| formula | symmetry | theory | result |
|---|---|---|---|
| Cu3Au4In | I4/mmm | r²SCAN | unit cell volume 251.5 Å³; number of atoms in the cell 16 |
| Nb3B4 | Immm | GGA-PBEsol | unit cell volume 143.9 Å³; number of atoms in the cell 14 |
| MoNiB2 | Pnma | r²SCAN | volume of the conventional unit cell (16 atoms) 147.5 Å³; volume per atom 9.220 Å³ |
| SnAs7 | R-3m | r2SCAN+rVV10 | conventional cell volume (hexagonal axes) 1097 Å³; number of atoms in the cell 48 |
| LiCaAlF6 | P312 | GGA-PBEsol | conventional cell volume (Z = 1) 104.3 Å³ |
| Ba3ErSb3 | C2/c | r2SCAN+rVV10 | volume of the conventional unit cell (Z = 4) 1069 Å³; volume per atom 38.18 Å³ |
| LuHfN2 | Fd-3m | r²SCAN | cell volume (Z = 16) 785.3 Å³ |
| V2O5 | I4/mmm | MACE-MPA-0 (machine-learned potential) | unit cell volume 224.7 Å³; number of atoms in the cell 14 |
| Zr2Ge | P4/nmm | HSE | cell volume V (6 atoms) 120.2 Å³ |
| PdO2 | Pnnm | r²SCAN | volume of the conventional unit cell 62.70 Å³; number of atoms in the cell 6; volume per atom 10.45 Å³ |
| Hg2GeO4 | Fddd | PET-OMat-S (machine-learned potential) | cell volume V 891.4 Å³; number of atoms in the cell 56 |
| WRe2N | P-6m2 | r²SCAN | conventional cell volume (Z = 2) 100.1 Å³ |
| RbAcTa2O7 | P4/mmm | r²SCAN | cell volume (Z = 1) 172.3 Å³ |
| KN3 | R-3m | AM05 | conventional cell volume (hexagonal axes, 12 atoms) 255.9 Å³ |
| Li2Lu3P4 | R-3m | r2SCAN+rVV10 | volume of the conventional unit cell (hexagonal axes) 519.2 Å³; number of formula units Z 3 |
| ordered Hg0.75Zn0.25S0.25Te0.75 | R3m | LDA | volume of the unit cell (hexagonal axes, 24 atoms) 716.6 Å³; volume per atom 29.86 Å³ |
| CdPb5Se3Te3 | P3m1 | r²SCAN | unit cell volume (Z = 1) 454.1 Å³ |
| Pt2SiGe | Pmc21 | PET-OMat-S (machine-learned potential) | cell volume V 128.7 Å³; number of formula units Z 2 |
| NaAuSe | I4/mmm | r2SCAN+rVV10 | cell volume (Z = 8) 690.5 Å³ |
| RbAgPo | P4/nmm | SOGGA | unit cell volume 199.6 Å³; number of formula units Z 2; volume per atom 33.27 Å³ |
| Cs2SrSn2S4 | C2/m | r²SCAN | unit cell volume 586.2 Å³; number of formula units Z 2 |
| Pd3BiSbSe2 | C2/m | RPBE | unit cell volume 637.3 Å³; number of atoms in the cell 28 |
| TiAg | Pm-3m | PW91 | conventional cell volume (Z = 1) 35.29 Å³; volume per atom 17.65 Å³ |
| In2AlGaSe6 | P1 | GGA-PBEsol | cell volume 268.6 Å³; number of formula units Z 1 |